Calculated properties

r²SCAN+U run on La8Cu7O19 (No. 2) finished: maximum magnetic moment on an individual atom = 0.63 μB, saturation magnetization = 0.00 T, lowest energy among non-FM spin configurations, referenced to FM = -100 meV per magnetic atom